Computed values

Q: What does r2SCAN+U give for Y2Be2FeSi2O10 [P21/c]?
A: The calculated VBM–CBM gap is 3.63 eV.

Q: What does HSE give for the cesium strontium bromide Cs3Sr2Br7 [I4/mmm, No. 139]?
A: The calculated VBM–CBM gap is 5.43 eV.

Q: What does DD-RSH-CAM give for LiTmO2 [I41/amd] (remark: 4f levels left out)?
A: The calculated VBM–CBM gap is 7.80 eV.

Task: estimate the GW (G₀W₀@r2SCAN) result for ordered Mg0.75Zn0.25O [Pm-3m, No. 221] (-3% [111] uniaxial strain).
Answer: calculated VBM–CBM gap 5.01 eV